Calculated properties

the Wannier-Mott model (on r2SCAN's masses and permittivity) run on GaInMgSe4 (space group No. 82) (remark: by the Wannier-Mott model) finished: theoretical binding energy of the exciton associated with the optical gap = 0.05 eV